{"formula": "GaInP2S8", "sg": "P222, orthorhombic", "xc": "r2SCAN+rVV10", "E_hull [meV/atom]": 80, "cohesive energy of the solid [eV atom⁻¹]": 3.54, "density [g/cm3]": 2.58}
{"formula": "SmCdGa", "sg": "P-62m", "case": "holes", "xc": "r2SCAN + spin-orbit coupling", "remark": "The undoped crystal's own electrons and holes change the coefficient by 10 μV/K or more up to 10²⁰ per cm³ at 300 K, up to 10²¹ at 600 K and up to 10²¹ at 900 K, and the second set's often at heavier doping and lower temperature too. Those values, of which some even have their sign reversed, hang on the overlap, and on giving electrons and holes the same relaxation time. r2SCAN can close a real gap. In the DFT code and without spin-orbit coupling, HSE06 gives these bands no gap", "Seebeck coefficient at 300 K and a carrier concentration of 1e+18 cm⁻³ [uV/K]": -17, "Seebeck coefficient at 300 K and a carrier concentration of 1e+19 cm⁻³ [uV/K]": -18, "Seebeck coefficient at 300 K and a carrier concentration of 1e+20 cm⁻³ [uV/K]": -19, "Seebeck coefficient at 300 K and a carrier concentration of 1e+21 cm⁻³ [uV/K]": 30}
{"formula": "NbRhCa2O6", "sg": "P2_1/c, monoclinic", "case": "at 300 K", "xc": "r2SCAN meta-GGA", "lattice thermal conductivity κ_L [W/mK]": 7.6, "isotopically pure lattice thermal conductivity [W/mK]": 7.6, "polycrystalline lattice thermal conductivity (100 nm grain size) [W/mK]": 5.1, "lattice thermal diffusivity α_L [mm²/s]": 2.7, "C_V/V [MJ/(m³ K)]": 2.76, "heat-capacity-weighted anharmonic phonon linewidth as a percentage of frequency": 1.8}
{"formula": "TiGe2O6", "sg": "C2/c, monoclinic", "case": "Al_{Ti}", "xc": "HSE06 hybrid DFT", "remark": "further charges may be stable", "ε(+/-) − E_v [eV]": 1.29, "E_c − ε(+/-) [eV]": 3.84}
{"formula": "Ba2MgB2O6", "sg": "R-3m, rhombohedral", "case": "V_{O}, in the growth that favours it most", "xc": "r2SCAN with HSE06 band edges", "E_form (E_F at midgap) [eV]": 1.92}
{"formula": "GaZnPt", "sg": "P4/nmm, tetragonal", "xc": "r2SCAN meta-GGA", "density of electronic states at ε_F [per eV per atom]": 0.37}
{"formula": "Si0.51B0.36Al0.13O1.755 glass", "xc": "r2SCAN+rVV10", "remark": "a learned potential made the glass; the cells have voids", "high-frequency dielectric constant ε_∞": 2.23, "relative permittivity ε_r (static)": 4.35}
{"formula": "Cu13Mn3", "sg": "Im-3m, cubic", "xc": "r2SCAN meta-GGA", "total magnetic moment per atom [μB per atom]": 0.00}
{"formula": "Y2LaCaTe4", "sg": "P2/m, monoclinic", "xc": "r2SCAN+rVV10", "N_3d(E_F) of Ca in states/(eV·Ca atom)": 0.29, "N_5d(E_F) of La in states/(eV·La atom)": 0.88, "N_4f(E_F) of La in states/(eV·La atom)": 0.24, "N_4d(E_F) of Y in states/(eV·Y atom)": 1.04, "N_5s(E_F) of Te in states/(eV·Te atom)": 0.005, "N_5p(E_F) of Te in states/(eV·Te atom)": 0.068}
{"formula": "ZnSe", "sg": "R3m", "xc": "r2SCAN + spin-orbit coupling", "Seebeck coefficient along a at zero doping and T = 900 K [uV/K]": -720, "intrinsic Seebeck coefficient along the c axis at 900 K [uV/K]": -785}
{"formula": "InMnTeO6", "sg": "Pc, monoclinic", "xc": "r2SCAN+U", "bulk elastic modulus [GPa]": 176}
{"formula": "CaAgTl2Br5", "sg": "Cmc2_1, orthorhombic", "xc": "r2SCAN shifted to the HSE06 gap + spin-orbit coupling", "RI (long-wavelength limit)": 2.09, "ion-clamped dielectric constant": 4.36, "RI at 589 nm": 2.18, "birefringence Δn at long wavelengths": 0.029, "optical birefringence at 589 nm": 0.037, "V_d": 16}
{"formula": "La2CdBaO5", "sg": "Immm, orthorhombic", "xc": "OFR2", "computed energy gap [eV]": 1.79}
{"formula": "LuAsP4", "sg": "P2_1/m, monoclinic", "xc": "r2SCAN meta-GGA", "absolute value of eQV_zz/h at the arsenic nucleus [MHz]": 207, "highest As NQR frequency [MHz]": 105}
{"formula": "C12H14N2", "sg": "P2_1, monoclinic", "xc": "r2SCAN+rVV10", "mean C Bader volume [Å3]": 10.4, "mean H Bader volume [Å3]": 6.4, "mean N Bader volume [Å3]": 14.3}
{"formula": "Bi2MgBa2", "sg": "Cmc2_1, orthorhombic", "xc": "r2SCAN+rVV10", "electron effective mass m_e* along the c direction [mₑ]": 0.19, "m_e* along a [mₑ]": 0.19, "b-axis electron effective mass [mₑ]": 0.26}
{"formula": "Pt2PdV", "sg": "I4/mmm, tetragonal", "xc": "r2SCAN meta-GGA", "L* value": 84, "a* value": 0.00, "color parameter b*": -3, "CIELAB chroma C*": 3}
{"formula": "Y6WO12", "sg": "R-3", "case": "-1% uniaxial strain along [0001]", "xc": "HSE06 hybrid DFT", "strain averaged over the two transverse directions [%]": 0.270}
{"formula": "IrRbIO6", "sg": "P312, trigonal", "xc": "r2SCAN meta-GGA", "CBM effective mass [mₑ]": 7.20}
{"formula": "MgAg2GeO4", "sg": "Pc, monoclinic", "case": "temperature: 300", "xc": "Boltzmann equation in r2SCAN", "average lattice thermal conductivity at 300 K from the Boltzmann transport equation with r2SCAN [W/mK]": 0.77, "lowest principal lattice thermal conductivity at 300 K from the phonon Boltzmann equation with r2SCAN force constants [W/mK]": 0.67, "ratio of κ_L in the most conductive direction to that in the least conductive at 300 K (Boltzmann transport, r²SCAN)": 1.25, "mean fractional phonon linewidth ⟨Γ/ω⟩ at T = 300 K from r²SCAN [%]": 7.3, "Wigner coherence term as a fraction of the total lattice thermal conductivity at 300 K (r2SCAN, Boltzmann transport) [%]": 48.07}
{"formula": "strontium lutetium oxide", "sg": "Pnma, orthorhombic", "case": "V_{O}, site 4c at 0.48 0.25 0.28, in the growth that favours it most", "xc": "r2SCAN with HSE06 band edges", "remark": "further charges may be stable", "formation energy at the VBM for charge state +2 [eV]": -5.79, "formation energy at the VBM for charge state +1 [eV]": -2.96, "formation energy at the VBM for charge state 0 [eV]": 1.03}
{"formula": "AlPt7Ca2Si3", "sg": "I-4m2, tetragonal", "xc": "r2SCAN meta-GGA", "unscreened plasma energy of the conduction electrons [eV]": 3.26, "lowest principal unscreened plasma frequency [eV]": 1.66, "lowest plasmon energy [eV]": 16.10, "negative of the ratio of the real to the imaginary part of the permittivity at 633 nm": 0.04, "α_s (opaque sample) [%]": 42, "T_lum (film thickness 10 nm) [%]": 20}
{"formula": "AgKO2", "sg": "C2/m, monoclinic", "xc": "HSE06 hybrid DFT", "average nearest-neighbor distance at the 6-coordinate K site [Å]": 2.737}
{"formula": "ZnHgMgSSe2", "sg": "Cc, monoclinic", "xc": "r2SCAN meta-GGA", "average distance between Mg and its 4 nearest neighbours [Å]": 2.532, "average distance between Hg and its 4 nearest neighbours [Å]": 2.640}